Task: estimate the r2SCAN+rVV10 result for C16H18Au2Cl2S2 (P21/c).
Answer: occupation n_3p per Cl atom 5.6 and barycentre of the filled part of the Cl 3p band referenced to the valence band edge Ev -1.74 eV

Q: What does DFT (r2SCAN) give for HfNb5C4 (C2/m)?
A: The occupation n_5d per Hf atom is 2.9, the occupation n_4d per Nb atom is 4.0, the barycentre of the filled part of the Nb 4d band referenced to the Fermi energy is -2.85 eV, the occupation n_2p per C atom is 3.2 and the barycentre of the filled part of the C 2p band referenced to the Fermi energy is -4.10 eV.